DFT results

r2SCAN+rVV10 with HSE06 band edges predicts that a Cl dopant on a S site (Cl$_{S}$) in Cs$_3$AsS$_4$ in Pnma, orthorhombic (4c site (0.21, 0.25, 0.75)) has a (0/+) defect level above the top of the valence band of 1.48 eV, a donor ionization energy (0/+) of 2.00 eV, an acceptor ionization energy (−/0) of 2.02 eV and a (−/0) defect level below the bottom of the conduction band of 1.45 eV. DFT-r2SCAN gives Y$_2$B$_3$C$_2$ in Cmmm, orthorhombic a Drude plasma energy of 4.7 eV, a r.m.s. band velocity at the Fermi level of 0.59 ×10⁶ m/s, a density of states at the Fermi level for both spins of 0.30 per eV per atom, an electron-phonon coupling parameter λ$_{ep}$ of 0.53, a transport e-ph coupling strength (λ$_{tr}$) of 0.56 and an energy below which phonons contribute 50% of the transport coupling constant λ$_{tr}$ of 46 meV. r2SCAN+SOC predicts that CaY$_6$Se$_8$ in Fm$\bar{3}$m, cubic has a density of states N(E) averaged over approximately E$_F$ ± 0.4 eV of 0.262 states/eV per atom. DFT-r2SCAN gives Sr$_2$RhO$_4$ in I4/mmm, tetragonal a magnetic moment of 0.2 μB per atom. r2SCAN+rVV10 predicts that the 189Os Mössbauer spectrum of monoclinic OsAg3I2Br6 in C2/m has an Os Mössbauer isomer shift with respect to the ¹⁸⁹Ir source of 0.91 mm/s. DFT-r2SCAN predicts that Sr3Au4P2 in C2/m has a ΔH$_f$ of -0.9 eV atom⁻¹. r2SCAN+rVV10 gives Ba2BiUSe6 in P21/c a hull distance of 6 meV atom⁻¹, a cohesive energy of 4.50 eV atom⁻¹, a density of 6.37 g/cm^3 and a ΔE$_f$ with SOC of -1.553 eV atom⁻¹. r2SCAN+rVV10 with HSE06 band edges gives a Mo dopant on a Ta site (Mo$_{Ta}$) in Ta$_2$PdS$_6$ in C2/m, monoclinic (at the allowed chemical potentials that minimize its formation energy) a defect formation enthalpy with the Fermi energy at midgap of 0.98 eV. DFT-PBEsol predicts that In$_2$AlBP$_4$ in Amm2, orthorhombic has an atomic volume of 20 Å³/atom. DFT-r2SCAN gives a neutral Si monovacancy (V$_{Si}$) in Y$_2$SiO$_4$(CO$_3$) in P$\bar{1}$, triclinic (Si-rich chemical potentials) a change in total magnetic moment of 0.0 μB. r2SCAN+rVV10 predicts that SiCl$_3$F in Pnma, orthorhombic has a Bader volume averaged over Si sites of 3.8 Å^3, a Bader volume averaged over Cl sites of 34.7 Å^3 and a Bader volume averaged over F sites of 17.4 Å^3. DFT-r2SCAN gives LaIrAuSn$_2$ in P4/nmm, tetragonal a density of states at the Fermi energy including spin-orbit interaction of 0.50 per eV per atom. DFT-PBEsol predicts that ordered Mg$_{0.5}$Hg$_{0.5}$SnO$_3$ in R3, rhombohedral has a reciprocal of the direction-averaged inverse hole effective mass of 2.137 m₀. vdW-DF-cx predicts that MgO in Fm-3m (+1.2% biaxial strain in the (110) plane) has an E$_{strained}$ − E$_{unstrained}$ of 3.140 meV atom⁻¹ and a mean biaxial stress (tension positive) of 4.270 GPa. DFT-r2SCAN predicts that Cu2TiS4 in Imma has a per-atom electron population of the occupied Cu(3d) states of 9.5, a band center ε_3d − E$_F$ of occupied Cu states of -2.75 eV, a per-atom electron population of the occupied Ti(3d) states of 2.6, a band center ε_3d − E$_F$ of occupied Ti states of -3.01 eV, a per-atom electron population of the occupied S(3p) states of 4.7 and a band center ε_3p − E$_F$ of occupied S states of -3.34 eV. DFT-r2SCAN gives BaSrSn in Pnma, orthorhombic a highest polar LO phonon frequency of 130 1/cm. DFT-r2SCAN gives TiRu4Ga3 in I4/mmm an atomic volume of 14 Å³/atom. DFT-r2SCAN gives Mg$_9$AgIn$_2$ in P4/mmm, tetragonal a silver 4d density of states at the Fermi energy per eV per silver atom of 0.036, an indium 5s density of states at the Fermi energy per eV per indium atom of 0.061 and an indium 5p density of states at the Fermi energy per eV per indium atom of 0.63. DFT-r2SCAN predicts that Na$_9$Al$_7$O$_{14}$ in P$\bar{3}$m1, trigonal has a density of 3.31 g/cm^3, an energy above the lowest-energy combination of other phases of 65 meV atom⁻¹, a cohesive energy of 5.05 eV atom⁻¹ and a DOS at the Fermi level of 0.02 per eV per atom. DFT-r2SCAN predicts that CrFeCoPb in F-43m (on the lattice of CrFeCoGe) has a lowest q = 0 optical phonon frequency ν$_{opt}$ (minus sign if imaginary) of 257.5 1/cm. DFT-r2SCAN predicts that the (210) surface plane of A15 Mo$_3$Ge has a workfunction of 4.4 eV. DFT-r2SCAN predicts that Mg$_{14}$FeSb in P$\bar{6}$m2, hexagonal has an atomic volume of 22 Å³/atom. DFT-r2SCAN gives a free-standing 2D crystal of ZrSeHI (180°-twisted bilayer, Se-on-I stacking) (remark: doubtful) an ionization energy of 3.0 eV. r2SCAN with spin–orbit coupling gives PbPdF$_4$ in I4/mcm, tetragonal (remark: The undoped crystal's own electrons and holes change the coefficient by 10 μV/K or more up to 10¹⁹ per cm³ at 900 K, and the second set's often at heavier doping and lower temperature too. Those values, of which some even have their sign reversed, hang on the gap, and on giving electrons and holes the same relaxation time. r2SCAN usually makes a gap too narrow. HSE06 gives these bands a gap of 2.87 eV; The holes are so heavy that they may hop rather than move in bands, which the calculation assumes) a S (undoped, τ ∝ 1/DOS, 900 K) of -692 μV K⁻¹. DFT-r2SCAN gives Be2GeSiAs4 in I-4 (at 600 K) a third-order force as a percentage of the second-order force for classical thermal displacements of 21, a percent 4-phonon contribution to τ⁻¹ of heat-carrying phonons of 13 and a percentage contribution of tunneling to thermal conductivity of 0.00. r2SCAN with HSE06's shift predicts that amorphous Ge$_{50}$P$_{15}$S$_{35}$ (at.%) (remark: a learned potential made the glass) has a refractive index at a wavelength of 1550 nm of 3.803. HSE06 with spin–orbit coupling predicts that holes in Li2Ti6O13 in C2/m (remark: The holes are so heavy that they may hop rather than move in bands, which the calculation assumes) has a max. power factor/τ (T = 300 K) of 8.8 ×10¹⁰ W/(m K² s). r2SCAN+U+rVV10 predicts that Na$_2$AgNiBr$_6$ in P1, triclinic has a hole effective mass at 5° from the c axis of 1.4 m₀, a hole eff. mass (5° from a) of 4.0 m₀ and an effective hole mass at 5 degrees from the direction perpendicular to the a–c plane of 8.0 m₀. r2SCAN+rVV10 predicts that P4/mmm NbRu(101) on Pnma Sb2S3(100) has a shortest interfacial contact distance of 2.35 Å and an interfacial dipole shift of -0.19 eV. DFT-r2SCAN gives CoS$_2$ in Pnma, orthorhombic a Bader volume averaged over Co sites of 9.1 Å^3 and a Bader volume averaged over S sites of 17.3 Å^3. DFT-r2SCAN predicts that ScNi$_2$Al$_3$ in P6/mmm, hexagonal has a reflectance at 450 nm of 40 %, a reflectance at 550 nm of 46 %, a reflectance at 633 nm of 45 % and a reflectance at 650 nm of 45 %. r2SCAN+rVV10 predicts that PbHg10TcTe4S8 in P1 has a bulk elastic modulus of 30 GPa.